Calculated properties

Mo4 Nb2 W3 (11-20) (P-3m1, no. 164), slab thickness = 8.9 Å | PET-OMat-S (machine-learned potential) | specific surface energy 2.85 J/m2
Al1 Pd1 Pt2 (010) (Fmmm, no. 69), terminated by a half layer of Pt over Pt | DFT-r2SCAN | specific surface energy 2.06 J/m2
As1 S1 Sc1 (111) (P4/nmm, no. 129) | r2SCAN+rVV10 | specific surface energy 0.82 J/m2
Br2 Cs1 F3 Mo1 O1 (112) (C2/m, no. 12) | r2SCAN+rVV10 (remark: perhaps lowered by a distortion) | specific surface energy 0.16 J/m2
La1 N7 Sm2 Th4 (1-12) (P1, no. 1) | DFT-r2SCAN | specific surface energy 1.14 J/m2
BaCu3O4 (Cmmm), (111) surface, ending in O over Cu | DFT-r2SCAN | specific surface energy 0.70 J/m2
Pd5 Se1 (100) (C2/m, no. 12), slab thickness = 15.4 Å | DFT-PBEsol | specific surface energy 1.52 J/m2
Ag1 In1 Mg2 S4 (001) (Cm, no. 8) | r2SCAN+rVV10 | specific surface energy 0.63 J/m2
Cs2 Ge1 Te4 Zn1 (211) (I-42m, no. 121) | r2SCAN+rVV10 | specific surface energy 0.31 J/m2
Cu1 Pt3 Si4 Y2 (112) (P-4m2, no. 115), terminated by PtSi over Y2PtCuSi2 | DFT-r2SCAN | specific surface energy 1.37 J/m2
Ga1 Mn1 Sn1 (001) (I4/mmm, no. 139), terminated by Sn over Ga | DFT-r2SCAN | specific surface energy 0.76 J/m2
Ni1 Pt3 (10-10) (P63/mmc, no. 194), terminated by NiPt over 2 Pt | DFT-r2SCAN | specific surface energy 1.66 J/m2
Te1 V1 (001) (P4/nmm, no. 129), terminated by Te over 2 V | r2SCAN+rVV10 | specific surface energy 0.18 J/m2
O6 Si1 Ta3 (0001) (R-3m, no. 166) | DFT-r2SCAN | specific surface energy 1.27 J/m2
Mn2NbSn (Fm-3m), (210) surface | r2SCAN+rVV10 | specific surface energy 1.78 J/m2
Y7Al2Te2 (Imm2), (010) surface | DFT-r2SCAN | specific surface energy 0.77 J/m2
La4 O4 S2 Se1 (101) (Amm2, no. 38) | DFT-r2SCAN | specific surface energy 0.72 J/m2
Hf2N (Pnnm), (010) surface, ending in half a plane of N over Hf | DFT-r2SCAN | specific surface energy 2.51 J/m2
Mg1 Ru2 Sn2 (100) (P4/mbm, no. 127), slab thickness = 3.7 Å | r2SCAN+SOC (remark: doubtful: it includes the strain energy of another functional's geometry) | specific surface energy 1.69 J/m2
calcite-type ScBO3 (10-17) | r2SCAN+rVV10 | specific surface energy 1.41 J/m2
O4 Rb2 U1 (100) (I4/mmm, no. 139), slab thickness = 6.5 Å | PET-OMat-S (machine-learned potential) | specific surface energy 0.52 J/m2
Al3 Gd1 (0001) (R-3m, no. 166), terminated by Gd over 3 Al | DFT-r2SCAN | specific surface energy 1.33 J/m2
MgGeSb2 (I-42d), (103) surface | r2SCAN+rVV10 | specific surface energy 0.66 J/m2
As1 Rh1 Sb1 (11-1) (P21/c, no. 14) | r2SCAN+rVV10 | specific surface energy 1.51 J/m2
Ca3ZnNi4(SO4)8 (C2/m), (100) surface | r2SCAN+U | specific surface energy 0.55 J/m2
N5 Pa4 Te3 (001) (I4/mmm, no. 139) | DFT-r2SCAN | specific surface energy 0.07 J/m2
Pd4 Si4 Sr1 (101) (I4/m, no. 87), slab thickness = 8.0 Å | optB86b-vdW (remark: doubtful: it includes the strain energy of another functional's geometry) | specific surface energy 1.40 J/m2
Ag3 Au3 In1 (10-10) (P63/m, no. 176) | DFT-r2SCAN | specific surface energy 0.89 J/m2
Hf1 La3 Li1 O9 Ti1 (011) (P-1, no. 2) | DFT-r2SCAN | specific surface energy 1.23 J/m2
Ca1 O9 Sr6 Y2 (0001) (P-31m, no. 162) | r2SCAN+rVV10 | specific surface energy 0.83 J/m2
Ga1 Mn1 Ti2 (100) (P4/mmm, no. 123), terminated by a half layer of Ti over MnGa | DFT-r2SCAN | specific surface energy 2.58 J/m2
Au2 Sr1 Zn9 (100) (I41/amd, no. 141) | DFT-r2SCAN | specific surface energy 1.05 J/m2